First-principles data

At the r²SCAN level, rhombohedral CsPbF3 shows a wavenumber of the most intense Raman band of 159 cm⁻¹, a percent area of the most intense Raman band of 20, a Raman efficiency (strongest line) of 69 ×10⁻⁹ per cm per sr, a spectrally integrated Raman efficiency (all bands) of 340 ×10⁻⁹ per cm per sr and an orientationally averaged clamped-ion permittivity of 2.78.